First-principles data

Crystal; Space group; Theory; Result
Ca2SSe; I-42d, No. 122; GGA-PBEsol; "volume of the conventional unit cell 516.5 Å³; number of formula units Z 4"
Mg2BN2Br; C2/c, No. 15; HSE; "volume of the conventional unit cell (24 atoms) 371.0 Å³; volume per atom 15.46 Å³"
IrSr2O4; P4/mmm, No. 123; r²SCAN; volume of the conventional unit cell (7 atoms) 115.3 Å³
ZnCd4Se5; R3m, No. 160; PET-OMat-S (machine-learned potential); "volume of the conventional unit cell (hexagonal axes) 858.8 Å³; number of formula units Z 3"